Calculations on Sr₃NiPtO₆ (space group R3̄c) with r2SCAN+U yield a μ_0M_s of 0.16 T.
Calculations on SrPa₉O₂₀ (space group P1̄) with r²SCAN yield a μ_0M_s of 0.20 T and an electron spin polarisation at εF of 100 %.
Calculations on Y3Mg4Ag (space group P4/mmm) with r²SCAN yield a μ_0M_s of 0.047 T and an electron spin polarisation at εF of 7 %.
Calculations on Rb2NaHgF6 (space group I4/mmm) with r²SCAN yield a μ_0M_s of 0.069 T.
Calculations on GdCo₃P₂ (space group Pmmn) with r²SCAN yield a μ_0M_s of 1.22 T and an electron spin polarisation at εF of 41 %.
With r²SCAN, we obtain for EuPdAu₄ (space group R3m) a μ_0M_s of 0.68 T and an electron spin polarisation at εF of 59 %.
Calculations on CuZrTiSe₄ (space group Imma) with r²SCAN yield a μ_0M_s of 0.071 T and an electron spin polarisation at εF of 81 %.
With r²SCAN, we obtain for Rb₂HgZn₃F₁₂ (space group P2₁/m) a μ_0M_s of 0.086 T and an electron spin polarisation at εF of -94 %.
With r2SCAN+rVV10, we obtain for Rb₃Mg₂US₆ (space group C2/m) a μ_0M_s of 0.039 T.
With r2SCAN+rVV10, we obtain for CuZrF6·4H2O (space group P21/c) a μ_0M_s of 0.060 T.
Calculations on Na₃PaNp₂S₆ (space group C2/m) with r²SCAN yield a μ_0M_s of 0.41 T and an electron spin polarisation at εF of 100 %.
With r2SCAN+rVV10, we obtain for C₃₂H₂₈N₆NiO₄ (space group P1̄) a μ_0M_s of 0.035 T.
With r2SCAN+U, we obtain for Cs₂U(PO₄)₂ (space group P3̄m1) a μ_0M_s of 0.088 T.
With r2SCAN+U, we obtain for NiFeCrO₄ (space group P2₁) a μ_0M_s of 0.48 T. Experiment gives NiFeCrO4 (Fd-3m) a saturation moment per atom of 0.1 μB (per formula unit, saturation at 0 K, neutron diffraction).
Calculations on TiCoCu (space group I4mm) with r²SCAN yield a μ_0M_s of 0.22 T and an electron spin polarisation at εF of -53 %.
With r2SCAN+U, we obtain for La4Ni3O10 (space group Cmce) a μ_0M_s of 0.22 T and an electron spin polarisation at εF of 100 %.
With r2SCAN+U, we obtain for NiCoCrO₄ (space group P4₁22) a μ_0M_s of 0.17 T.
Calculations on RbCu2H3Se2O10 (space group C2/m) with r2SCAN+U yield a μ_0M_s of 0.11 T.
Calculations on Eu3P3N7 (space group P2/c) with r²SCAN yield a μ_0M_s of 1.42 T.
With r2SCAN+U+rVV10, we obtain for Bi₂MnBr₈ (space group C2/m) a μ_0M_s of 0.18 T.
With r²SCAN, we obtain for Sc₁₂InAl₃ (space group P4/mmm) a μ_0M_s of 0.23 T and an electron spin polarisation at εF of 60 %.
With r2SCAN+U, we obtain for KPu₂Br₆ (space group P3̄1m) a μ_0M_s of 0.36 T.
Calculations on Mn(SO₄)F (space group P1̄) with r2SCAN+U yield a μ_0M_s of 0.54 T.
Calculations on ZrNi6Al6 (space group Immm) with r²SCAN yield a μ_0M_s of 0.047 T and an electron spin polarisation at εF of 25 %.
With r²SCAN, we obtain for Sc3Al (space group P63/mmc) a μ_0M_s of 0.21 T and an electron spin polarisation at εF of 45 %.
With r²SCAN, we obtain for Ca₂FeIr₃Ga₄ (space group P4̄m2) a μ_0M_s of 0.16 T and an electron spin polarisation at εF of -13 %.
With r²SCAN, we obtain for Sc₄Ga₃Si (space group Pmm2) a μ_0M_s of 0.040 T and an electron spin polarisation at εF of 0.0 %.
Calculations on Ca₂YNi₉ (space group R3̄m) with r²SCAN yield a μ_0M_s of 0.17 T and an electron spin polarisation at εF of -40 %.
With r²SCAN, we obtain for MnNi₂ (space group C2/m) a μ_0M_s of 1.69 T and an electron spin polarisation at εF of -35 %.
Calculations on Co₂NiSi₂ (space group Pmma) with r²SCAN yield a μ_0M_s of 0.10 T and an electron spin polarisation at εF of 17 %.
With r²SCAN, we obtain for FeNiAl₁₂ (space group Amm2) a μ_0M_s of 0.008 T.
Calculations on C14H34CuN4O18S2 (space group P-1) with r2SCAN+rVV10 yield a μ_0M_s of 0.018 T.